First-principles data

According to PBEsol, ordered ZnSe0.125Te0.875 in Pmm2 (+3.6% shear strain between [100] and [001]) has a median optical transition energy of 4.454 eV, a ΔE vs. the undeformed cell of 3.635 meV per atom and a τ of 1.199 GPa.
At the r2SCAN level, SiO2 in P6322 (-2.4% uniaxial strain along [11-20]) shows a median optical transition energy of 14.33 eV.
At the r2SCAN+rVV10 level, H4GeNCl3 in R3 shows a median optical transition energy of 7.484 eV.
According to EV93, InNbP2O8 in C2/m (at 9 GPa) has a median optical transition energy of 4.882 eV.